Computed values

crystal & symmetry & method & net magnetisation [μB per formula unit] \\
\hline
Th-Co compound ThCo & Pm$\bar{3}$m, #221 & DFT-r2SCAN & 1.09 \\
Ni(BrO3)2 & P21/c & r2SCAN+U & 2.00 \\